First-principles data

Formula & Space group & Case & Functional & Result \\
\hline
orthorhombic Mg₃ZnO₄ & #65 & (001) plane strained biaxially by +1% & DFT (r2SCAN) & E(ε) − E(0) 2.094 meV atom⁻¹; average in-plane stress (σ_xx + σ_yy)/2 (tensile > 0) 3.737 GPa \\
2H-tungsten disulphide & #194 & sheared by +2.4% between the [0001] and [11-20] axes & r2SCAN+D3(BJ) & E(ε) − E(0) 0.556 meV atom⁻¹; shear stress component 0.400 GPa \\
Ca2Au5Al2 & P4/mmm & +0.5% biaxial strain in the (100) plane & BLYP & E(ε) − E(0) -0.025 meV atom⁻¹; average in-plane stress (σ_xx + σ_yy)/2 (tensile > 0) 0.131 GPa \\
hexagonal lanthanum indate & #194 & ε_[11-20] = -2%, uniaxial & DFT (r2SCAN) & E(ε) − E(0) 2.707 meV atom⁻¹; uniaxial stress (tension positive) -2.766 GPa \\
La2GeMoO8 & I-4 & +0.8% biaxial strain in the (001) plane & DFT (r2SCAN) & E(ε) − E(0) 1.241 meV atom⁻¹; average in-plane stress (σ_xx + σ_yy)/2 (tensile > 0) 1.805 GPa \\
cubic HfPtSi & #216 & ε_[001] = -1%, uniaxial & SCAN & E(ε) − E(0) 0.989 meV atom⁻¹; uniaxial stress (tension positive) -1.763 GPa \\
orthorhombic TaPtSi & #62 & (001) plane strained biaxially by +1.5% & MACE-MPA-0 (machine-learned potential) & E(ε) − E(0) 7.761 meV atom⁻¹; average in-plane stress (σ_xx + σ_yy)/2 (tensile > 0) 5.296 GPa \\
triclinic bismuth niobate & #2 & (010)-plane biaxial strain: +1%, cell clamped out of plane & PET-OMat-S (machine-learned potential) & E(ε) − E(0) 1.528 meV atom⁻¹; average in-plane stress (σ_xx + σ_yy)/2 (tensile > 0) 1.691 GPa \\
Ruddlesden–Popper Sr3Ti2O7 & I4/mmm & +1.6% biaxial strain in the (001) plane, other dimensions held & DFT (PBEsol) & E(ε) − E(0) 7.121 meV atom⁻¹; average in-plane stress (σ_xx + σ_yy)/2 (tensile > 0) 5.366 GPa \\
Nb₆Co₇ mu phase & - & ε_[0001] = -1%, uniaxial & PET-OMat-S (machine-learned potential) & E(ε) − E(0) 1.276 meV atom⁻¹; uniaxial stress (tension positive) -2.917 GPa \\
γ-gallium(II) selenide & - & uniaxial strain ∥ [11-20]: +1.5%, transverse dimensions constant & SevenNet-l3i5+D3(BJ) (machine-learned potential) & E(ε) − E(0) 1.403 meV atom⁻¹; uniaxial stress (tension positive) 1.195 GPa \\
monoclinic NiPtAg₄Cu₁₀ & #6 & ε_[001] = +1.5%, uniaxial & SevenNet-l3i5 (machine-learned potential) & E(ε) − E(0) 1.396 meV atom⁻¹; uniaxial stress (tension positive) 2.151 GPa \\